Calculated properties

carbon (C) (Ia-3)
functional: GFN1-xTB (tight binding)
volume of the conventional unit cell: 86.36 Å³
number of atoms in the cell: 16

BaY$_2$PdO$_5$ (P4/mbm)
functional: r2SCAN+rVV10
volume of the conventional unit cell (18 atoms): 247.0 Å³
volume per atom: 13.72 Å³

ScInAlN$_3$ (P-3m1)
functional: r2SCAN+SOC
volume of the conventional unit cell (Z = 2): 128.9 Å³

Cs$_2$MgPbCl$_6$ (Fm-3m)
functional: vdW-DF3-opt1
volume of the conventional unit cell: 1188 Å³
number of formula units Z: 4

BaPdBi2 (Cmcm)
functional: HSE06 hybrid DFT
volume of the conventional unit cell (Z = 4): 492.7 Å³

Mg9W12(OH)2S24Br16 (C2)
functional: r2SCAN meta-GGA
volume of the conventional unit cell: 2900 Å³
number of atoms in the cell: 130
volume per atom: 22.31 Å³

Ag$_3$NbS$_3$Se (R3m)
functional: r2SCANh+SOC
volume of the conventional unit cell (hexagonal axes, 24 atoms): 681.3 Å³

V$_4$GaC$_3$ (P6$_3$/mmc)
functional: DFT-LDA
volume of the conventional unit cell: 158.4 Å³
number of formula units Z: 2
volume per atom: 9.900 Å³

Zr$_3$CN (R3c)
functional: DFT (PBE)
volume of the conventional unit cell (hexagonal axes, 30 atoms): 449.9 Å³

Sn$_4$Ge$_2$Se$_3$Te$_3$ (P2/m)
functional: rVV10
volume of the conventional unit cell (12 atoms): 356.1 Å³

Cu$_6$SnSi (Pmm2)
functional: DFT (PBE)
volume of the conventional unit cell: 107.3 Å³
number of formula units Z: 1
volume per atom: 13.41 Å³

Ba3Lu4O9 (R32)
functional: DFT (PBE)
volume of the conventional unit cell (hexagonal axes): 794.4 Å³
number of atoms in the cell: 48
volume per atom: 16.55 Å³

Hf$_3$Ru$_2$Fe (P4/mmm)
functional: MACE-MPA-0 (machine-learned potential)
volume of the conventional unit cell: 99.20 Å³
number of atoms in the cell: 6

La$_2$CrN$_3$ (Immm)
functional: r2SCAN+rVV10
volume of the conventional unit cell: 181.9 Å³
number of atoms in the cell: 12
volume per atom: 15.16 Å³

europium oxychloride (EuOCl) (Pmmn)
functional: DFT (PBE)
volume of the conventional unit cell (Z = 2): 154.4 Å³

Hf$_2$I$_3$Br$_3$ (P-62m)
functional: r2SCAN meta-GGA
volume of the conventional unit cell: 307.3 Å³
number of formula units Z: 1